DFT results

compound & space group & system & theory & remark & result \\
\hline
Li5Sr2Mg2O2F9 & P4mm & - & PBEsol, harmonic, at constant volume & - & PBEsol harmonic phonon heat capacity CV at 298 K 416 J/(mol K) \\
As2 Hf6 Zn1 & P-62m & - & r²SCAN & - & energy above hull (E_hull) 19 meV atom⁻¹; cohesion energy 5.70 eV/atom; DOS at the Fermi level 0.36 per eV per atom; unrenormalised electronic heat capacity coefficient 7.65 mJ/(mol K²); crystallographic density Dx 12.36 g/cm^3; formation energy with SOC -0.660 eV/atom \\
Mo1 Ta2 & P4/nmm & - & PBEsol+DMFT & - & Sommerfeld parameter γ 6.531 mJ/(mol K²) \\
Co5 Sc1 & F-43m & - & r²SCAN & - & energy above hull (E_hull) 46 meV atom⁻¹; cohesion energy 4.70 eV/atom; DOS at the Fermi level 0.87 per eV per atom; unrenormalised electronic heat capacity coefficient 12.24 mJ/(mol K²); crystallographic density Dx 7.50 g/cm^3 \\
Ce1 I1 Si1 & P-3m1 & - & r2SCAN+rVV10 & - & energy above hull (E_hull) 0.0 meV atom⁻¹; cohesion energy 4.73 eV/atom; DOS at the Fermi level 0.39 per eV per atom; unrenormalised electronic heat capacity coefficient 2.73 mJ/(mol K²); crystallographic density Dx 5.57 g/cm^3; formation energy with SOC -1.187 eV/atom \\
Heusler Ni2NbGa & Fm-3m & - & r²SCAN & - & molar heat capacity at constant volume at 50 K 33.2 J/(mol K); molar heat capacity at constant volume at 100 K 68.0 J/(mol K); molar heat capacity at constant volume at 200 K 89.6 J/(mol K); molar heat capacity at constant volume at 298 K 94.8 J/(mol K); molar heat capacity at constant volume at 600 K 98.4 J/(mol K); molar heat capacity at constant volume at 1000 K 99.2 J/(mol K) \\
Cu1 O6 Os1 Yb2 & C2/m & - & r2SCAN+U & - & energy above hull (E_hull) 84 meV atom⁻¹; DOS at the Fermi level 1.17 per eV per atom; unrenormalised electronic heat capacity coefficient 27.6 mJ/(mol K²); crystallographic density Dx 9.69 g/cm^3; formation energy with SOC -2.255 eV/atom \\
Cs1 Li2 O4 Ti1 Tl1 & Ima2 & - & r2SCAN+rVV10, quasi-harmonic to first order, at constant pressure, with the electrons' part, if any & - & r2SCAN isobaric heat capacity at 300 K 184.5 J/(mol K) \\
Ag4 Sb1 & I4/m & - & r²SCAN & - & energy above hull (E_hull) 54 meV atom⁻¹; cohesion energy 2.75 eV/atom; DOS at the Fermi level 0.29 per eV per atom; unrenormalised electronic heat capacity coefficient 3.45 mJ/(mol K²); crystallographic density Dx 9.67 g/cm^3; formation energy with SOC 0.055 eV/atom \\
NiSb3 with Zn on 1 of 8 Ni sites & - & - & r²SCAN & - & volume change relative to the constituent elements -6.47 %; enthalpy of formation from the elements -0.0979 eV/atom; E(compound) − E(competing phases) 0.034 eV/atom \\
Pt3Ag2 & - & (0001) film, about 12 Å thick, with Ru for the outermost Pt & PBEsol+DMFT & - & Sommerfeld parameter γ 43.240 mJ/(mol K²) \\
glassy Si-Ca-O (cation ratio Si:Ca = 92:8) & - & - & r2SCAN+rVV10 & a learned potential made the glass & S_vib(300 K) 1.74 k_B per atom; zero-point energy 102 meV atom⁻¹ \\
glassy Se-As-Ge (31 at.% As and 16 at.% Ge, balance Se) & - & - & r2SCAN+rVV10 & a learned potential made the glass & S_vib(300 K) 4.82 k_B per atom; zero-point energy 27.8 meV atom⁻¹ \\
Ag1 Ni1 Te1 & F-43m & on the lattice of NiCuTe & PBEsol+DMFT & - & Sommerfeld parameter γ 4.038 mJ/(mol K²) \\
Co1 Ni5 Pt6 & Immm & - & PBEsol+DMFT & - & Sommerfeld parameter γ 106.49 mJ/(mol K²) \\
CaCu2In3 & P6/mmm & - & r²SCAN & - & energy above hull (E_hull) 117 meV atom⁻¹; cohesion energy 3.05 eV/atom; DOS at the Fermi level 0.27 per eV per atom; unrenormalised electronic heat capacity coefficient 3.84 mJ/(mol K²); crystallographic density Dx 6.70 g/cm^3 \\
Hf2NiSi3 & Fmmm & - & PBEsol+DMFT & - & Sommerfeld parameter γ 2.280 mJ/(mol K²) \\
In2GeTe & I-42d & - & a learned potential, quasi-harmonic to first order, at constant pressure, without any electrons' part, on a structure that the potential relaxed and DFT didn't & - & MLIP-predicted specific heat at constant pressure at 300 K 96.4 J/(mol K) \\
SrCoGe2 & R-3m & (11-20) surface, 8.0 Å film & PBEsol+DMFT & - & Sommerfeld parameter γ 12.748 mJ/(mol K²) \\
alpha-magnesium silver antimonide (MgAgSb) & - & - & r2SCAN+rVV10, harmonic, at constant volume & - & harmonic vibrational heat capacity at 298 K calculated with r2SCAN 72.0 J/(mol K) \\
Ir1 Se4 V1 & C2/m & - & PBEsol+DMFT & - & Sommerfeld parameter γ 34.320 mJ/(mol K²) \\
Ba3 O9 Pt2 Sr1 & P-3m1 & - & r²SCAN & - & energy above hull (E_hull) 36 meV atom⁻¹; cohesion energy 4.94 eV/atom; DOS at the Fermi level 0.53 per eV per atom; unrenormalised electronic heat capacity coefficient 18.8 mJ/(mol K²); crystallographic density Dx 7.71 g/cm^3; formation energy with SOC -1.977 eV/atom \\
Co1 Zn13 & C2/m & - & r²SCAN & - & energy above hull (E_hull) 0.0 meV atom⁻¹; cohesion energy 1.75 eV/atom; DOS at the Fermi level 0.18 per eV per atom; unrenormalised electronic heat capacity coefficient 6.0 mJ/(mol K²); crystallographic density Dx 7.81 g/cm^3 \\
Mo3 S8 V1 & P-6m2 & at 4.5 GPa & PBEsol+DMFT & - & Sommerfeld parameter γ 10.79 mJ/(mol K²) \\
Cd1 I6 Pb2 & P-31m & - & r2SCAN+rVV10 & - & molar heat capacity at constant volume at 50 K 160.2 J/(mol K); molar heat capacity at constant volume at 100 K 204.3 J/(mol K); molar heat capacity at constant volume at 200 K 218.7 J/(mol K); molar heat capacity at constant volume at 298 K 222.3 J/(mol K); molar heat capacity at constant volume at 600 K 224.1 J/(mol K); molar heat capacity at constant volume at 1000 K 224.1 J/(mol K) \\
Rh1 Ta1 & R-3m & - & PBEsol+DMFT & - & Sommerfeld parameter γ 6.318 mJ/(mol K²) \\
Ga1 Ge3 La2 Pd4 & P-4m2 & - & r²SCAN & - & energy above hull (E_hull) 0.0 meV atom⁻¹; cohesion energy 4.77 eV/atom; DOS at the Fermi level 0.57 per eV per atom; unrenormalised electronic heat capacity coefficient 13.4 mJ/(mol K²); crystallographic density Dx 8.46 g/cm^3 \\
Co2 Cr1 Zn2 & I4/mmm & - & r²SCAN & - & energy above hull (E_hull) 133 meV atom⁻¹; cohesion energy 3.11 eV/atom; DOS at the Fermi level 0.40 per eV per atom; unrenormalised electronic heat capacity coefficient 4.75 mJ/(mol K²); crystallographic density Dx 8.34 g/cm^3 \\
Au6 Cr1 Pd1 & P4/mmm & - & r²SCAN & - & energy above hull (E_hull) 14 meV atom⁻¹; cohesion energy 3.59 eV/atom; DOS at the Fermi level 0.33 per eV per atom; unrenormalised electronic heat capacity coefficient 6.16 mJ/(mol K²); crystallographic density Dx 16.4 g/cm^3; formation energy with SOC -0.086 eV/atom \\
B1 Co1 N1 Y1 & P4/nmm & - & r²SCAN & - & energy above hull (E_hull) 0.0 meV atom⁻¹; cohesion energy 6.11 eV/atom; DOS at the Fermi level 0.23 per eV per atom; unrenormalised electronic heat capacity coefficient 2.12 mJ/(mol K²); crystallographic density Dx 6.40 g/cm^3 \\
Y3Mg3Ag2Ga & P-62m & - & r²SCAN & - & energy above hull (E_hull) 53 meV atom⁻¹; cohesion energy 3.24 eV/atom; DOS at the Fermi level 0.65 per eV per atom; unrenormalised electronic heat capacity coefficient 13.86 mJ/(mol K²); crystallographic density Dx 4.95 g/cm^3 \\
Co1 Pd4 Ru3 Si4 & I-42m & - & PBEsol+DMFT & - & Sommerfeld parameter γ 45.28 mJ/(mol K²) \\